DFT results

WO2F2 (space group Fmm2) | HSE06+D3 | net magnetic moment: 0.00 μB/formula unit
W2Te3 (space group P21/m) | r²SCAN+rVV10 | net magnetic moment: 0.00 μB per formula unit
PdSi2 (space group Fm-3m) | r2SCAN meta-GGA | total magnetic moment: 0.00 μB/formula unit
Li2SiO3 (space group Cmc21) | HSE06 hybrid DFT | total magnetic moment per formula unit: 0.00 μB